Simulation summary

Formula, Case, Theory, "Migration barrier for interstitial H in all three directions, by HSE06 [eV]"
scheelite-type BaMoO4, "ion: H, by: interstitial, directions: 3", "a search for hops corrected in HSE06 (with a learned potential, which alone relaxed some or all structures)", 0.45